formula	space group	functional	result
NbTa	P4/mmm	SCAN	unit cell volume (2 atoms) 36.43 Å³; volume per atom 18.22 Å³
tetragonal Li$_2$ZrWO$_6$	No. 83	MACE-MPA-0 (machine-learned potential)	cell volume V (10 atoms) 122.3 Å³
tetragonal K$_2$TeCl$_4$	No. 139	DFT-PBEsol	unit-cell volume 428.5 Å³; number of formula units Z 2
tetragonal EuOI	No. 129	rVV10	cell volume 150.4 Å³; number of atoms in the cell 6
monoclinic Ba$_4$SiGe$_3$	No. 8	DFT-r2SCAN	unit cell volume 523.6 Å³; number of formula units Z 2
hexagonal TaCr$_6$Ge$_6$	No. 191	PET-OMat-S (machine-learned potential)	cell volume (13 atoms) 179.2 Å³
triclinic Y$_6$HfTcSi$_8$O$_{28}$	No. 1	DFT-r2SCAN	cell volume (Z = 1) 561.9 Å³
cubic Ba$_2$FeCl$_6$	No. 225	DFT-PBE	unit cell volume (36 atoms) 930.6 Å³; volume per atom 25.85 Å³
Cr4Pt2B	Fd-3m	DFT-PBE	cell volume (112 atoms) 1440 Å³; volume per atom 12.86 Å³
GaB2As2Sb	P3m1	DFT-r2SCAN	conventional cell volume (6 atoms) 109.2 Å³; volume per atom 18.20 Å³
tetragonal Rb$_2$AgHoF$_6$	No. 124	SevenNet-0 (machine-learned potential)	conventional cell volume 401.6 Å³; number of atoms in the cell 20
rhombohedral Cs$_2$K$_2$HgSb$_2$	No. 166	DFT-PBEsol	volume of the conventional unit cell (hexagonal axes) 1017 Å³; number of atoms in the cell 21